At the GGA-PBEsol level, Ni3TeO6-type ScSbMn2O6 (remark: not the ground state) shows a conventional cell volume (hexagonal axes) of 344.0 Å³ and a number of formula units Z of 3.

At the GGA-PBEsol level, scheelite lanthanum orthoniobate shows a conventional cell volume (24 atoms) of 336.4 Å³.

According to r²SCAN+rVV10, monoclinic As4S3Te3 (#8) has a conventional cell volume of 506.6 Å³ and a number of atoms in the cell of 20.

At the HSE level, monoclinic Mg(IO3)2 (magnesium iodate) (#4) shows a conventional cell volume (18 atoms) of 277.6 Å³ and a volume per atom of 15.42 Å³.

At the GGA-PBEsol level, CoCuAl3 (I4mm) shows a conventional cell volume of 129.1 Å³, a number of formula units Z of 2 and a volume per atom of 12.91 Å³.

At the r²SCAN level, orthorhombic Y2Sc2InGa2N7 (#44) shows a conventional cell volume (28 atoms) of 336.1 Å³.

According to PET-OMat-S (machine-learned potential), FeCoPt2B2 (Fmm2) has a conventional cell volume (24 atoms) of 262.9 Å³.

At the GGA-PBEsol level, wurtzite zinc monosulfide (#186) shows a conventional cell volume (Z = 2) of 77.72 Å³ and a volume per atom of 19.43 Å³.